GaRhF6 [R-3], at 600 K
functional: r2SCAN
third-order force as a percentage of the second-order force for classical thermal displacements: 24
four-phonon share of heat-carrying phonon scattering in per cent: 13
percent of lattice heat conduction due to interband phonon tunneling: 7

Nb4VCo3N [R-3m]
functional: PBEsol
shear modulus: 93 GPa
elastic modulus: 249 GPa

RbAgZnCl4 [P21/m]
functional: r²SCAN+rVV10
E_above_hull: 17 meV atom⁻¹
E_coh: 3.04 eV atom⁻¹
volumetric mass density: 3.68 g cm⁻³

Ba4Rh [Cmmm]
functional: r²SCAN+rVV10
interstitial electron count per f.u.: 0.23